DFT results

According to DFT-PBEsol, Fe2CoNiB4 in No. 8 (remark: doubtful: it relaxed to a cell whose proportions differ from the given one's by over 8%) has a cell volume of 123.0 Å³ and a number of atoms in the cell of 16.